Computed values

We ran r2SCAN+rVV10 on monoclinic NiAu2As2 in P21/c, #14 and found that its cell volume (30 atoms) is 512.1 Å³ and its volume per atom is 17.07 Å³. When orthorhombic GaTeCl in Pmn21, #31 is calculated with r2SCAN+D4, the cell volume (Z = 2) is 184.3 Å³. When tetragonal Hf3Fe in P4/mmm, #123 is calculated with r2SCAN, the cell volume is 75.51 Å³ and the number of atoms in the cell is 4. When InSn in P3m1 is calculated with LDA, the cell volume is 101.9 Å³ and the number of formula units Z is 2. We ran r2SCAN on rhombohedral Cd2SnGeO6 in R3, #146 and found that its cell volume (hexagonal axes) is 338.4 Å³, its number of formula units Z is 3 and its volume per atom is 11.28 Å³. We ran HSE06 on monoclinic Fr3Y2LuS6 in C2/m, #12 and found that its cell volume (24 atoms) is 707.0 Å³ and its volume per atom is 29.46 Å³. We ran r2SCAN on AgInS2 in R-3m and found that its cell volume (hexagonal axes, 12 atoms) is 288.4 Å³. When orthorhombic SiCl3At in Pmn21, #31 is calculated with HSE06+D3, the cell volume is 381.7 Å³ and the number of formula units Z is 2. We ran PBEsol on tetragonal KNN (KNaNb2O6) in P4/mmm, #123 and found that its cell volume (10 atoms) is 124.4 Å³ and its volume per atom is 12.44 Å³. We ran HSEsol on tetragonal MgCd3Zr4Zn4 in I4mm, #107 and found that its cell volume is 456.2 Å³, its number of atoms in the cell is 24 and its volume per atom is 19.01 Å³. When rhombohedral NbW3O8 in R3m, #160 is calculated with r2SCAN+D3(BJ), the cell volume (hexagonal axes, Z = 3) is 417.2 Å³. We ran MACE-MPA-0 (machine-learned potential) on orthorhombic PtCuO2 in Pmna, #53 and found that its cell volume (8 atoms) is 96.15 Å³. When trigonal rubidium hexafluorozirconate (Rb2ZrF6) in P-3m1, #164 is calculated with rev-vdW-DF2, the cell volume is 156.1 Å³, the number of atoms in the cell is 9 and the volume per atom is 17.34 Å³. We ran r2SCAN+rVV10 on orthorhombic Ag2CuPS4 in Pmn21, #31 and found that its cell volume (16 atoms) is 312.3 Å³. We ran r2SCAN on cubic ScNi7O12 in Im-3, #204 and found that its cell volume (Z = 2) is 357.9 Å³ and its volume per atom is 8.947 Å³. When monoclinic Ga2Si2O7 in P21/c, #14 is calculated with r2SCAN, the cell volume (22 atoms) is 240.9 Å³. We ran r2SCAN on cubic potassium hexafluoroarsenate (KAsF6) in F-43m, #216 and found that its cell volume is 543.7 Å³ and its number of formula units Z is 4. When orthorhombic ordered Cd0.75Zn0.25O in Cmmm, #65 is calculated with LDA, the cell volume (16 atoms) is 189.9 Å³. When Li4CuF5 in R-3m is calculated with PBE, the cell volume (hexagonal axes) is 268.7 Å³, the number of atoms in the cell is 30 and the volume per atom is 8.956 Å³. We ran PBEsol on orthorhombic CsRbBr2F2 in Cmcm, #63 and found that its cell volume is 677.5 Å³ and its number of formula units Z is 4. When monoclinic ZrSi5C3Ge3 in Pm, #6 is calculated with revPBE, the cell volume is 191.2 Å³ and the number of atoms in the cell is 12. We ran r2SCAN on trigonal CdHg3Zn2Te6 in P3m1, #156 and found that its cell volume (12 atoms) is 398.0 Å³. We ran PBEsol on orthorhombic LiLaVAs2 in Pmmm, #47 and found that its cell volume is 95.71 Å³ and its number of atoms in the cell is 5. When tetragonal Ta11W5Pb in P4/nmm, #129 is calculated with r2SCAN+rVV10, the cell volume is 607.9 Å³ and the number of formula units Z is 2. When orthorhombic CsAgLaBrCl4 in Ima2, #46 is calculated with r2SCAN+rVV10, the cell volume is 913.9 Å³ and the number of formula units Z is 4. We ran r2SCAN on trigonal SiGe in P-3m1, #164 and found that its cell volume is 85.38 Å³ and its number of formula units Z is 2. When tetragonal Sr2NiAsN in P4/mmm, #123 is calculated with r2SCAN, the cell volume is 105.1 Å³ and the number of atoms in the cell is 5. We ran r2SCAN on orthorhombic AgScSe2 in P212121, #19 and found that its cell volume (Z = 4) is 357.3 Å³. We ran PBEsol on monoclinic In2Al3As4Sb in Cm, #8 and found that its cell volume is 521.8 Å³, its number of formula units Z is 2 and its volume per atom is 26.09 Å³. When tetragonal Sr2HfTiO6 in I4/m, #87 is calculated with LDA, the cell volume is 245.7 Å³ and the number of formula units Z is 2. When rhombohedral CdGa10O16 in R3m, #160 is calculated with r2SCAN, the cell volume (hexagonal axes, Z = 3) is 865.1 Å³. When TiCoNi2Al2 in Amm2 is calculated with PBEsol, the cell volume is 144.8 Å³ and the number of atoms in the cell is 12.